Simulation summary

Task: estimate the r2SCAN+U result for monoclinic manganese iron indium oxide (MnFeIn2O6) (Pc, monoclinic).
Answer: maximum spin polarization of the current over all directions 0.0 %, largest altermagnetic band splitting 0.00 eV, mean altermagnetic band splitting 0.000 eV and energy by which the lowest altermagnetic ordering is favored over its best non-AM competitor -13.8 meV per magnetic atom

Task: estimate the r²SCAN result for orthorhombic lutetium silver ruthenium oxide (Lu2AgRuO6) (Pnnm, orthorhombic).
Answer: maximum spin polarization of the current over all directions 0.0 %, largest altermagnetic band splitting 0.00 eV, mean altermagnetic band splitting 0.000 eV and energy by which the lowest altermagnetic ordering is favored over its best non-AM competitor -16.4 meV per magnetic atom

Q: What does r2SCAN+rVV10 give for CuFeI4 (I-4)?
A: The maximum spin polarization of the current over all directions is 0.0 %, the largest altermagnetic band splitting is 0.00 eV and the mean altermagnetic band splitting is 0.000 eV.

Task: estimate the r²SCAN result for tetragonal chromium rhenium oxide (Cr2ReO6) (P42/mnm, tetragonal).
Answer: maximum spin polarization of the current over all directions 0.0 %, largest altermagnetic band splitting 0.00 eV, mean altermagnetic band splitting 0.000 eV and energy by which the lowest altermagnetic ordering is favored over its best non-AM competitor -14.0 meV per magnetic atom

Task: estimate the r2SCAN+U result for tetragonal titanium difluoride (P42/mnm, tetragonal).
Answer: maximum spin polarization of the current over all directions 0.0 %, largest altermagnetic band splitting 0.00 eV, mean altermagnetic band splitting 0.000 eV and energy by which the lowest altermagnetic ordering is favored over its best non-AM competitor -9.7 meV per magnetic atom

Task: estimate the r2SCAN+U result for cubic lanthanum manganese rhodium oxide (LaMn3Rh4O12) (Im-3, cubic).
Answer: maximum spin polarization of the current over all directions 0.0 %, largest altermagnetic band splitting 0.00 eV and mean altermagnetic band splitting 0.000 eV

Q: What does r2SCAN+U give for tetragonal V2O(PO4) (I41/amd, tetragonal)?
A: The maximum spin polarization of the current over all directions is 0.0 %, the largest altermagnetic band splitting is 0.00 eV, the mean altermagnetic band splitting is 0.000 eV and the energy by which the lowest altermagnetic ordering is favored over its best non-AM competitor is -21.5 meV per magnetic atom.

Q: What does r²SCAN give for monazite-type lanthanum chromate(V)?
A: The maximum spin polarization of the current over all directions is 0.0 %, the largest altermagnetic band splitting is 0.00 eV, the mean altermagnetic band splitting is 0.000 eV and the energy by which the lowest altermagnetic ordering is favored over its best non-AM competitor is -2.3 meV per magnetic atom.

Task: estimate the r²SCAN result for MnCuP (Pnma).
Answer: maximum spin polarization of the current over all directions 0.0 %, largest altermagnetic band splitting 0.00 eV, mean altermagnetic band splitting 0.000 eV and energy by which the lowest altermagnetic ordering is favored over its best non-AM competitor -63.2 meV per magnetic atom

Q: What does r2SCAN+U give for orthorhombic silver nickel chloride (Ag2NiCl4) (Cmmm, orthorhombic)?
A: The maximum spin polarization of the current over all directions is 0.0 %, the largest altermagnetic band splitting is 0.00 eV and the mean altermagnetic band splitting is 0.000 eV.

Task: estimate the r²SCAN result for tetragonal strontium copper fluoride (SrCuF4) (I4/mcm, tetragonal).
Answer: maximum spin polarization of the current over all directions 0.0 %, largest altermagnetic band splitting 0.00 eV, mean altermagnetic band splitting 0.000 eV and energy by which the lowest altermagnetic ordering is favored over its best non-AM competitor -1.2 meV per magnetic atom

Task: estimate the r²SCAN result for triclinic K6CuSi2O8 (P-1, triclinic).
Answer: maximum spin polarization of the current over all directions 0.0 %, largest altermagnetic band splitting 0.00 eV and mean altermagnetic band splitting 0.000 eV

Task: estimate the r²SCAN result for CuCrO(AsO4) (C2/c).
Answer: maximum spin polarization of the current over all directions 0.0 %, largest altermagnetic band splitting 0.00 eV, mean altermagnetic band splitting 0.000 eV and energy by which the lowest altermagnetic ordering is favored over its best non-AM competitor -0.1 meV per magnetic atom

Q: What does r2SCAN+U give for orthorhombic Sr2Pb2CuFeO6 (Pnc2, orthorhombic)?
A: The maximum spin polarization of the current over all directions is 0.0 %, the largest altermagnetic band splitting is 0.00 eV, the mean altermagnetic band splitting is 0.000 eV and the energy by which the lowest altermagnetic ordering is favored over its best non-AM competitor is -2.2 meV per magnetic atom.

Q: What does r2SCAN+rVV10 give for monoclinic silver copper fluoride (AgCuF4) (P21/c, monoclinic)?
A: The maximum spin polarization of the current over all directions is 0.0 %, the largest altermagnetic band splitting is 0.00 eV, the mean altermagnetic band splitting is 0.000 eV and the energy by which the lowest altermagnetic ordering is favored over its best non-AM competitor is -51.7 meV per magnetic atom.

Q: What does r²SCAN give for RbMn2AsPo (Cmcm)?
A: The maximum spin polarization of the current over all directions is 0.0 %, the largest altermagnetic band splitting is 0.00 eV, the mean altermagnetic band splitting is 0.000 eV and the energy by which the lowest altermagnetic ordering is favored over its best non-AM competitor is -75.2 meV per magnetic atom.